With revTPSS, we obtain for Ca5(BO3)3F (Cm) a unit cell volume of 457.2 Å³, a number of atoms in the cell of 36 and a volume per atom of 12.70 Å³. Calculations on ordered TiGe0.5Si1.5 (No. 5) with PBEsol yield a unit cell volume (12 atoms) of 170.5 Å³ and a volume per atom of 14.21 Å³. Calculations on CuTl2 (No. 140) with r2SCAN yield a unit cell volume of 264.7 Å³, a number of atoms in the cell of 12 and a volume per atom of 22.06 Å³. With PET-MAD-S 1.6 (machine-learned potential), we obtain for AuYS2 (No. 156) a unit cell volume of 97.20 Å³, a number of atoms in the cell of 4 and a volume per atom of 24.30 Å³. With HSE12s, we obtain for Be2SSe (P-4m2) a unit cell volume of 62.04 Å³ and a number of atoms in the cell of 4. Calculations on Cs2PdSi5S12 (I4/mcm) with r2SCAN yield a unit cell volume (80 atoms) of 2594 Å³ and a volume per atom of 32.43 Å³. Calculations on RaCa2Cl6 (No. 162) with r²SCAN+rVV10 yield a unit cell volume (9 atoms) of 288.7 Å³ and a volume per atom of 32.08 Å³. With PBE, we obtain for rock-salt silicon carbide a unit cell volume of 66.86 Å³, a number of formula units Z of 4 and a volume per atom of 8.357 Å³. With PBEsol, we obtain for LaNbO4 (lanthanum niobate) (No. 12) a unit cell volume of 396.4 Å³ and a number of atoms in the cell of 24. Calculations on WPt2Co (No. 65) with SevenNet-l3i5 (machine-learned potential) yield a unit cell volume of 114.4 Å³ and a number of atoms in the cell of 8. Calculations on beta-LiAl (Fd-3m) with PET-MAD (a learned potential that was trained on r²SCAN), at its own relaxed structure and not DFT's yield a unit cell volume of 254.2 Å³ and a number of formula units Z of 8. Calculations on ScGa3Al2N6 (No. 3) with PBEsol (remark: doubtful: it relaxed to a cell whose proportions differ from the given one's by over 8%) yield a unit cell volume (12 atoms) of 138.2 Å³. With rigid-ion Morse (force field), we obtain for BaAl2ZrO6 (P4/mmm) a unit cell volume of 105.6 Å³, a number of formula units Z of 1 and a volume per atom of 10.56 Å³. With MACE-MPA-0 (machine-learned potential), we obtain for Ca2LuPt7P3 (No. 119) a unit cell volume (Z = 2) of 457.7 Å³ and a volume per atom of 17.60 Å³. With r2SCAN, we obtain for γ-CuI (F-43m) a unit cell volume of 221.5 Å³ and a number of atoms in the cell of 8. With PBEsol, we obtain for CoNi2Si6 (Immm) a unit cell volume of 228.8 Å³ and a number of atoms in the cell of 18. Calculations on SrTiO3 (R3m) with r2SCAN yield a unit cell volume (hexagonal axes) of 179.4 Å³, a number of atoms in the cell of 15 and a volume per atom of 11.96 Å³. With PBEsol, we obtain for RbBi2 (No. 227) a unit cell volume of 855.4 Å³ and a number of formula units Z of 8. Calculations on Hf3O3N2 (No. 63) with r2SCAN yield a unit cell volume (Z = 4) of 446.4 Å³ and a volume per atom of 13.95 Å³. Calculations on CsLaSe2 (R-3m) with r2SCAN yield a unit cell volume (hexagonal axes) of 438.0 Å³ and a number of formula units Z of 3. With PBEsol, we obtain for Ca2Rh3Sb (R-3m) a unit cell volume (hexagonal axes) of 335.5 Å³ and a number of atoms in the cell of 18. With PBEsol, we obtain for InGa5BSb7 (No. 160) a unit cell volume (hexagonal axes) of 1167 Å³ and a number of formula units Z of 3. Calculations on Mg2CdZn3O6 (No. 8) with MACE-MPA-0+D3(BJ) (machine-learned potential) yield a unit cell volume of 304.6 Å³ and a number of atoms in the cell of 24. With rigid-ion Morse (force field), we obtain for Cu2ZnSnO4 (No. 164) a unit cell volume of 105.6 Å³ and a number of formula units Z of 1. With r2SCAN, we obtain for GaAl3PSbAs2 (Pm) a unit cell volume of 189.9 Å³ and a number of formula units Z of 1. Calculations on ScLuAl2O6 (No. 121) with MACE-MPA-0+D3(BJ) (machine-learned potential) yield a unit cell volume (20 atoms) of 190.4 Å³ and a volume per atom of 9.521 Å³. With PBEsol, we obtain for Ce3Tl3Se2STe3 (No. 8) a unit cell volume of 758.7 Å³ and a number of formula units Z of 2. Calculations on NaCaYCdF8 (No. 119) with r2SCAN yield a unit cell volume (24 atoms) of 315.6 Å³ and a volume per atom of 13.15 Å³. Calculations on Ag7Te2S2 (No. 12) with r2SCAN yield a unit cell volume (Z = 2) of 507.3 Å³ and a volume per atom of 23.06 Å³. With r2SCAN, we obtain for CuRh4Ti5 (No. 123) a unit cell volume of 146.5 Å³, a number of atoms in the cell of 10 and a volume per atom of 14.65 Å³. Calculations on orthorhombic tridymite (silica) (No. 20) with revPBE yield a unit cell volume (Z = 8) of 355.3 Å³. With rev-vdW-DF2, we obtain for Rh3CuAl4 (P4/mmm) a unit cell volume (8 atoms) of 106.4 Å³.